[HSEsol] Pd4CoNiIn6 (I4/mmm, #139): DOS near E_F (about ±0.4 eV) = 0.234 states/eV per atom, DOS spin polarization near E_F = -4.54 %, largest local spin magnetic moment μ_spin = 1.867 μB